Simulation summary

At the r²SCAN level, Cr3Pd [Pm-3n] shows a conventional cell volume (Z = 2) of 98.05 Å³.
At the vdW-DF-C09 level, O4 Sc1 Y1 [Cm, monoclinic] shows a volume of the conventional unit cell (12 atoms) of 139.3 Å³.
At the r²SCAN level, Ga2 Ni2 Zr1 [P4/nmm, tetragonal] shows a unit-cell volume of 147.3 Å³ and a number of formula units Z of 2.
According to r²SCAN, Er3Ni2Al2Si2 [Pm] has a unit cell volume (9 atoms) of 159.4 Å³ and a volume per atom of 17.71 Å³.